Simulation summary

Formula; Symmetry; Method; Result
Nb6InSn; Pm-3; MACE-MPA-0 (machine-learned potential); "cell volume (Z = 1) 152.3 Å³; volume per atom 19.04 Å³"
In2Te2Se; Cc; r2SCAN+rVV10; "unit-cell volume 678.8 Å³; number of atoms in the cell 20; volume per atom 33.94 Å³"
Ga3Al2P3As2; Imm2; r2SCAN; "unit-cell volume 426.4 Å³; number of formula units Z 2"
rhombohedral Sn2 Te3; R-3m; HSE06+D3; "unit-cell volume (hexagonal axes) 441.3 Å³; number of formula units Z 3"
tetragonal Cu1 Mg1 O2; P4mm; rev-vdW-DF2; "unit-cell volume 157.3 Å³; number of atoms in the cell 12"
tetragonal Cd5 S1 Te4; I-4; PET-OMat-S (machine-learned potential); "unit cell volume (20 atoms) 681.1 Å³; volume per atom 34.06 Å³"
SrLaAg3; Cmcm; r2SCAN; "volume of the conventional unit cell (Z = 4) 553.6 Å³; volume per atom 27.68 Å³"
Rb2Co3S4; Fmmm; r2SCAN; "unit cell volume 793.0 Å³; number of formula units Z 4"